Calculated properties

Compound & Symmetry & Case & Functional & Remark & Result & measured \\
\hline
CoAuF6 & P-1 & - & r2SCAN+U+rVV10 & - & intralayer electron effective mass 2.0 m_0; electron density-of-states effective mass 3.5 m_0; Nc at 300 K 1.6e+20 per cm³; energy of the next same-spin conduction band above the lowest conduction band 0.35 eV; effective hole mass 3.4 m_0; in-plane effective mass of holes 27 m_0 & - \\
intermetallic Zr5Co5Bi3 & R3m & double counting: fixed, bands: pbesol, kelvin: 600 & PBEsol+DMFT at 600 K with a fixed double counting & - & smaller of the magnetic-ion shares of the valence and conduction band edge states in DMFT, taken as 0 when no gap exists or a wide band sets it 0.00 % & - \\
Pd(110) [Fm-3m] deposited on BiCuS2(100) [Pnma], lattice match 2 & - & - & r2SCAN+rVV10 & this method failed a lab check: work of separation & work of separation 2.42 J/m2 & - \\
Sn2(SO4)3 & R-3 & - & r2SCAN+rVV10 & - & average on-site harmonic force constant for tin 272 N/m; average on-site harmonic force constant for sulfur 1206 N/m; average on-site harmonic force constant for oxygen 366 N/m & - \\
C10H22I2N10NiS2 & P-1 & - & r2SCAN+rVV10 shifted to the HSE06 gap & - & n∞ 1.75; electronic part of the relative permittivity (εel) 3.06; index of refraction n for 589 nm light 1.78; birefringence in the long-wavelength limit 0.109; 589 nm birefringence 0.115; Vd 36 & - \\
cubic BaF2 & Fm-3m & - & BLYP & - & second-order elastic constant C33 83.9 GPa; second-order elastic constant C44 22.4 GPa; second-order elastic constant C66 22.4 GPa & C44 = 25.3 GPa (frankdicksonite, single crystal, 298 K) \\
intermetallic LaMg4Sn2 & P42/mnm & - & r2SCAN & - & bulk modulus B 51 GPa & - \\
intermetallic ScNb2Ru3 & P4/mmm & - & r2SCAN & - & interband imaginary permittivity ε″ at 3 eV 28; interband imaginary permittivity ε″ at 5 eV 18 & - \\